tetragonal Rb2NaPdF6 [I4/mmm] by r2SCAN => mn* parallel to the (001) plane 2.2 m0, electron mass parallel to the c-axis 12 m0
Mg2Sc2Ti [I4/mmm], +0.75% shear strain between [001] and [110] by TPSS => density of states within about 0.2 eV of the Fermi energy 0.833 states/eV per atom
cinnabar (mercury sulfide) [P3_221], +3% biaxial strain parallel to (0001) by PET-OMAD-S+D3(BJ) (machine-learned potential) => lowest zone-centre optic mode frequency (negative when imaginary) 34.44 cm-1
orthorhombic FrLa2CuS4 [Cmcm] by r2SCAN+rVV10 shifted to the HSE06 gap => calculated absorption onset relative to the band gap 1.26 eV, absorption threshold for vertical transitions at α = 10 μm⁻¹ 3.45 eV, coefficient of direct absorption for 589 nm light 0.40 per μm, limiting efficiency of a 0.5-micrometre-thick solar cell based on the direct absorption spectrum 8.1 %
orthorhombic SbAsSe3 [Pnma] by r2SCAN+rVV10 => electron occupation of the 5s subshell per antimony atom 1.9, centroid of the occupied Sb 5s PDOS (E_VBM = 0) -8.56 eV, electron occupation of the 5p subshell per antimony atom 2.5, electron occupation of the 4s subshell per arsenic atom 1.9, centroid of the occupied As 4s PDOS (E_VBM = 0) -10.12 eV, electron occupation of the 4p subshell per arsenic atom 2.7
HfTiSi2 [Pmc21] by r2SCAN => atomic volume 15.9 Å3/atom
cubic WPdNi4 [F-43m] by PET-OMat-S (machine-learned potential) => formation energy -0.07 eV per atom
monoclinic NpCl2F [Cm] by r2SCAN+rVV10 => hole mass along the b-axis 32 m0
tetragonal Yb2Pt2Pb [P4/mbm] by r2SCAN => DOS at the Fermi level 1.08 per eV per atom
tetragonal Cu2AlBS4 [I-4], point defect Mg_Al, Δμ at the growth limit of lowest defect ΔHf by r2SCAN with HSE06 band edges => defect formation energy at mid-gap -0.08 eV
hexagonal Au2InGa2 [P6_3/mmc] by PBEsol with spin–orbit coupling => vF,rms 0.89 ×10⁶ m/s, ω_log 9.2 meV, α²F(ω)/ω-weighted RMS phonon energy 12 meV, λ⟨(ħω)²⟩ 72 meV², phonon energy at which the cumulative electron-phonon coupling λ(ω) reaches half its total 8.3 meV, ħω_max 23 meV
In2S3 [Cmc21] by r2SCAN+rVV10 shifted to the HSE06 gap => refractive index n along [100] at λ = 589 nm 2.68, refractive index nb at 589 nm 2.65, n (E ∥ c, λ = 589 nm) 2.76 [observed: In2S3 (γ, P-3m1): refractive index 3.06 (300 K, As-doped)]